## Hf2ZnB2 (space group P-6m2, #187)
r²SCAN results
E_f: -0.64 eV/atom

## PtThO (space group P4/nmm), (001) surface
r²SCAN results
surface IP: 5.02 eV

## TlFeBr3 (space group Pnma)
r2SCAN+U+rVV10 results
remark: without LO-TO splitting
maximum zone-center phonon frequency (no LO-TO splitting): 227 cm⁻¹

## Ca5SnTe6 (space group C2/m, #12)
r2SCAN+rVV10 results
Ca rms displacement from equilibrium along a, ⟨u_a²⟩^(1/2), at 298 K: 0.114 Å
RMS atomic displacement (Ca, b axis, 298 K): 0.114 Å
Ca c-axis RMS displacement at 298 K: 0.114 Å
Sn rms displacement from equilibrium along a, ⟨u_a²⟩^(1/2), at 298 K: 0.123 Å
RMS atomic displacement (Sn, b axis, 298 K): 0.124 Å
Sn c-axis RMS displacement at 298 K: 0.123 Å

## S4I2O15 (space group P1, #1), electrons
HSE06+SOC results
S at carrier concentration 1e+18 cm⁻³ and T = 600 K: -719 μV/K
S at carrier concentration 1e+19 cm⁻³ and T = 600 K: -521 μV/K
S at carrier concentration 1e+20 cm⁻³ and T = 600 K: -321 μV/K
S at carrier concentration 1e+21 cm⁻³ and T = 600 K: -109 μV/K

## AuInTe2 (space group Pccm)
PET-OMat-S+D3(BJ) (machine-learned potential) results
remark: doubtful: it relaxed to a cell whose proportions differ from the given one's by over 8%
E_f: -0.16 eV/atom

## TiCoNi (space group Imma, #74)
PBEsol+SOC results
magnetic moment: 0.12 μ_B/atom

## Y5As4P (space group I4/m, #87)
r²SCAN results
resistivity ρ at 300 K: 38.0 μΩ-cm

## MgFeIr2 (space group Fm-3m, #225)
r²SCAN results
remark: metallic, and in good metals electrons carry most of the heat
bulk/shear modulus ratio: 1.94
longitudinal sound velocity v_L: 5.07 km/s
v_t: 2.80 km/s
Debye velocity: 3.12 km/s
θ_Debye: 386 K
minimum lattice thermal conductivity: 1.0 W m⁻¹ K⁻¹

## Mg2SnSe4 (space group Pnma)
HSE results
calculated E_g: 2.35 eV

## FeCrO2Br2 (space group Pmm2)
r2SCAN+U+rVV10 results
conduction-band mass along the layers: 1.5 m0
density of states effective mass for electrons: 4.1 m0
electron effective density of states (Nc) at 300 K: 2.1e+20 cm⁻³
ΔE to next CB (same spin): 0.20 eV
energy of the opposite-spin conduction band minimum above the CBM: 0.05 eV
hole effective mass m_h*: 1.3 m0

## Mg14NiZn (space group Amm2)
r²SCAN results
Ni 3d PDOS at E_F (states/eV/Ni atom): 0.48
Zn 3d PDOS at E_F (states/eV/Zn atom): 0.004

## K2Cd17 (space group R-3m)
GGA-PBEsol results
modulus of elasticity in shear: 16 GPa
Young's modulus: 42 GPa

## Ti2IrZn (space group P4/mmm)
r²SCAN results
interband ε_2 at 3 eV: 12
interband ε_2 at 5 eV: 9.8

## MgRuGa (space group Pmmm, #47)
HSE results
E_f: -0.30 eV/atom

## HfCoPtZn (space group F-43m, #216)
r²SCAN results
E_f: -0.65 eV/atom

## CaGeTe2 (space group R-3m, #166)
r2SCAN+rVV10 results
E_f: -0.90 eV/atom

## Co8NiGe (space group Cmmm), double counting: fixed, bands: r2scan, kelvin: 600
r2SCAN+DMFT at 600 K with a fixed double counting, paramagnetic results
gap in the paramagnetic DMFT spectral function: 0.0 eV
largest long-lived local moment along one axis in paramagnetic DMFT: 0.54 Bohr magnetons
largest equal-time local moment along one axis in DMFT: 1.54 Bohr magnetons

## Ir4CoAl5 (space group P4/mmm, #123), -1.2% biaxial strain in the (001) plane
r²SCAN results
V/N: 12.9 A^3/atom

## Y3GaC3 (space group Pmma)
r²SCAN results
spectral position of the reflectivity minimum: 610 nm
reflectance at the dip: 38 %

## chalcopyrite-type NaPN2, electrons
r2SCAN+SOC results
S at carrier concentration 1e+18 cm⁻³ and T = 300 K: -484 μV/K
S at carrier concentration 1e+19 cm⁻³ and T = 300 K: -289 μV/K
S at carrier concentration 1e+20 cm⁻³ and T = 300 K: -116 μV/K
S at carrier concentration 1e+21 cm⁻³ and T = 300 K: -31 μV/K

## Pd2AgGa (space group I4/mmm, #139)
HSE03+SOC results
V/N: 15.3 A^3/atom

## Sc2MnSi2 (space group C2/m, #12)
r²SCAN results
Sc 3d PDOS at E_F (states/eV/Sc atom): 0.45
Mn 3d PDOS at E_F (states/eV/Mn atom): 0.32
Si 3p PDOS at E_F (states/eV/Si atom): 0.084

## NaBa2Ni3O6 (space group C2/m, #12)
HSE results
calculated smallest direct gap: 1.94 eV